Simulation summary

| compound | symmetry | theory | result |
|---|---|---|---|
| rhombohedral Hf15 N28 Y12 | R$\bar{3}$m, #166 | PBEsol | unit cell volume (hexagonal axes, 165 atoms) 2067 Å³; volume per atom 12.53 Å³ |
| monoclinic Ba4 Br5 Sb1 | C2/m, #12 | HSE06 | unit cell volume 821.3 Å³; number of atoms in the cell 20 |